silver oxide (#225) by LDA => volume of the unit cell 173.5 Å³, number of formula units Z 4